Formula & Symmetry & Theory & Result \\
\hline
pyrochlore Lu₂Sn₂O₇ & - & DFT (PBEsol) & cell volume 1094 Å³; number of atoms in the cell 88 \\
Ba4ZnGaN4 & Cmmm & r2SCAN+rVV10 & unit cell volume (Z = 2) 442.4 Å³ \\
Li2RuGe & F-43m & r2SCAN meta-GGA & unit cell volume (Z = 4) 205.1 Å³; volume per atom 12.82 Å³ \\
KLaHf₂Se₆ & P4/mmm, #123 & PET-OMAD-S (machine-learned potential) & cell volume 273.6 Å³; number of atoms in the cell 10 \\